| Crystal | Symmetry | Case | Functional | Theoretical shear strength of the (001) planes in the a direction [GPa] | Shear strain corresponding to the ideal shear strength [%] |
|---|---|---|---|---|---|
| Ti2B | I4/mcm, #140 | plane: (0 0 1), along: 1 0 0 | r²SCAN | 14.9 | 18 |